Calculated properties

C$_{14}$H$_{12}$CdN$_8$S$_2$ (P$\bar{1}$) by r²SCAN+rVV10 -> main component V$_{zz}$ of the EFG tensor at Cd 9.21 ×10²¹ V/m², asymmetry parameter of the electric field gradient at Cd 0.41, main component V$_{zz}$ of the EFG tensor at S 21.2 ×10²¹ V/m², asymmetry parameter of the electric field gradient at S 0.24, absolute value of the nuclear quadrupole coupling constant of sulfur 35.6 MHz, highest pure quadrupole resonance frequency of sulfur 18.0 MHz
Al$_6$NiCo (R3m) by r²SCAN+rVV10 -> mean density of states in a window of roughly ±0.2 eV centred on E$_F$ 0.482 states/eV per atom, spin polarization near E$_F$ -25.29 %, largest local magnetic moment (spin contribution) 1.779 Bohr magnetons
Sr2MnSbSe5 (Cmc21) by r²SCAN+rVV10 -> bulk elastic modulus 44 GPa
ZrTa2Mn3 (P4/mmm) by DFT (r2SCAN) -> Fermi-level density of states 0.59 per eV per atom
CsNbO$_9$S$_2$ (Pnma) by r²SCAN with spin–orbit coupling -> valence-band spin-splitting energy 0.00 meV, valence-band spin-splitting constant 0.00 eV Å, conduction-band spin splitting Δ$_c$ 0.00 meV, conduction band spin splitting parameter α$_c$ 0.00 eV Å
Si (elemental silicon) (Cm) by DFT (r2SCAN) -> r²SCAN bandgap excluding SOC 1.39 eV [lab value: Si (phase not stated): band gap = 1.12 eV (indirect, intrinsic)]
MgBeTe2 (Pmn21) by r²SCAN and r²SCAN+rVV10 (remark: signs depend on the cell's orientation) -> Pockels tensor component r$_{23}$ -0.85 pm/V, Pockels tensor component r$_{42}$ -0.63 pm/V, Pockels tensor component r$_{33}$ -0.36 pm/V, Pockels tensor component r$_{13}$ 0.04 pm/V, Pockels tensor component r$_{51}$ 0.04 pm/V
Hf$_2$InGeTe$_2$ (P$\bar{3}$m1) by r²SCAN+rVV10 -> mass density 8.69 g/cm3, formation energy with respect to competing phases 57 meV/atom, cohesion energy 4.86 eV/atom, total DOS at the Fermi energy 0.28 per eV per atom
Li3AgZn2Ge2O8 (P-4) by DFT (r2SCAN) -> E$_{form}$ -1.8 eV/atom
In$_5$Pt$_6$B$_2$ (P$\bar{6}$2m) by DFT (r2SCAN) -> bulk elastic modulus 147 GPa
Ti2Ta3W (P-1), (010) surface by DFT (r2SCAN) -> γ$_{surf}$ 2.5 J/m^2
yttrium aluminium monoclinic (Y$_4$Al$_2$O$_9$) by DFT (r2SCAN) -> linear pressure coefficient of E$_g$ 51.6 meV/GPa, calculated band gap volume deformation potential -6.68 eV, calculated a$_V$ (lowest direct gap) -6.05 eV, B 129 GPa
AuKS$_3$ (C2/c) by r²SCAN with spin–orbit coupling -> valence-band spin-splitting energy 0.00 meV, valence-band spin-splitting constant 0.00 eV Å, conduction-band spin splitting Δ$_c$ 0.00 meV, conduction band spin splitting parameter α$_c$ 0.00 eV Å
Sc$_3$AsTe (P2$_1$/m), (10$\bar{1}$) facet by r²SCAN+rVV10 -> γ$_{surf}$ 0.9 J/m^2
Na$_5$H$_{29}$I$_2$O$_{24}$ (P$\bar{1}$) by r²SCAN+rVV10 -> stiffness coefficient c$_{45}$ 1.2 GPa, stiffness coefficient c$_{46}$ -1.8 GPa, stiffness coefficient c$_{56}$ -1.1 GPa
CuTe$_2$ (copper ditelluride) (P$\bar{3}$m1) by r²SCAN+rVV10 -> real part of the dielectric function at 633 nm -25, imaginary part of the dielectric constant at a wavelength of 633 nm 11
CrNa$_3$H$_7$ (Cm) by DFT (r2SCAN) -> average chromium spin moment with its induced spin polarisation included 2 Bohr magnetons
ZrOSe (P2$_1$3), interstitial lithium (Li$_{\mathrm{i}}$) by the study of a defect (r²SCAN, against HSE06's band edges) -> formation energy of the defect with the Fermi level at mid-gap, under growth conditions that favour it 1.42 eV, interstitial formation energy at mid-gap (elemental reference) -0.21 eV
HfAl$_2$ZnN$_4$ (I$\bar{4}$2m) by DFT-PBEsol -> lowest optical-branch frequency at the BZ center (negative for an imaginary mode) 166.7 cm-1, average electronic part of the relative permittivity 5.891, polarization-averaged long-wavelength refractive index 2.427, n$_e$ − n$_o$ 0.037
RhCoSb$_2$ (Pmma) by DFT (r2SCAN) -> modulus of the Co atomic spin moment with SO coupling 0.95 Bohr magnetons
Pb2Sb2O7 (Ima2), at 600 K by DFT (r2SCAN) -> κ$_{ph}$ 1.2 W/mK, κ$_{lat}$ without phonon-isotope scattering 1.2 W/mK, lattice thermal conductivity including grain-boundary scattering (100 nm grains) 1.2 W/mK, phonon thermal diffusivity 0.44 mm²/s, volumetric specific heat at constant volume 2.75 MJ/(m³ K), specific-heat-weighted anharmonic phonon linewidth in percent of frequency 7.1
Gd$_2$B$_3$C$_2$ (Cmmm), -0.75% [001] uniaxial strain by HSEsol -> mean density of states in a window of roughly ±0.2 eV centred on E$_F$ 0.221 states/eV per atom, spin polarization near E$_F$ 11.26 %, largest local magnetic moment (spin contribution) 7.050 Bohr magnetons
K2HoYSe4 (P2/m) by r²SCAN+rVV10 -> density of states effective mass for electrons 1.2 m_0, conduction-band effective DOS at 300 K 3.2e+19 cm⁻³, splitting between the lowest and second-lowest conduction bands 0.01 eV, hole mass 0.71 m_0, hole DOS mass m$_{dh}$ 1.3 m_0, effective density of states for holes at T = 300 K 3.8e+19 cm⁻³
praseodymium indate perovskite, indium self-interstitial (In$_{\mathrm{i}}$) by r²SCAN with HSE06 band edges (remark: further charges may be stable; 4f levels left out) -> transition level (3+/+) above E$_v$ 2.98 eV, transition level (3+/+) below E$_c$ 1.23 eV
Ba1.5Sr0.5ZnWO6 (Fm-3m), random alloy by hybrid DFT (HSE06) -> calculated E$_{gap}$ 4.5 eV
Sr5Ir2Zn5 (C2/m) by DFT (r2SCAN) -> stiffness coefficient c$_{46}$ 3.3 GPa
CrCoNaF$_6$ (P$\bar{3}$1c) by hybrid DFT (HSE06) -> calculated E$_{gap}$ 5.2 eV
Sr3Lu4O9 (R-3) by hybrid DFT (HSE06) -> calculated E$_{gap}$ 4.7 eV
Zn$_9$Mg$_2$Ca (C2/m), (100) facet, t$_{film}$ = 12.7 Å by HSEsol -> work function 4.3 eV
Pb$_2$Sb$_2$Te$_5$ (P$\bar{3}$m1) by r²SCAN+rVV10 shifted to the HSE06 gap -> calculated E$_{onset}$ − E$_g$ 0.23 eV, direct-transition absorption onset at α = 10 × 10⁴ cm⁻¹ 1.24 eV, linear absorption coefficient (direct transitions, 589 nm) 130 per μm, ideal solar cell efficiency for a 0.5 μm thick absorber with direct absorption only 19.8 %
In$_3$Ag$_2$Mg$_4$ (P$\bar{1}$) by DFT (r2SCAN) -> worst-axis resistivity scaling figure of merit ρ$_0$ × λ 13.9 ×10⁻¹⁶ Ω m²
Tl-1212 Cu$_2$CaSr$_2$TlO$_7$ by DFT (r2SCAN) -> spectral reflectance R(λ) at 450 nm 22 %, spectral reflectance R(λ) at 550 nm 16 %, spectral reflectance R(λ) at 633 nm 14 %, spectral reflectance R(λ) at 650 nm 16 %